{"compound": "olivine-type Mg2GeSe4", "system": "Ge vacancy (V_Ge)", "method": "r²SCAN with HSE06 band edges", "remark": "further charges may be stable", "charge-state transition level (3-/4-) referenced to the VBM [eV]": 2.28}
{"compound": "CaFe2O4-type strontium scandate", "system": "Sc self-interstitial (Sc_i)", "method": "hybrid DFT (HSE06)", "charge-state transition level (3+/2+) referenced to the VBM [eV]": 3.80, "charge-state transition level (3+/2+) under the CBM [eV]": 1.36}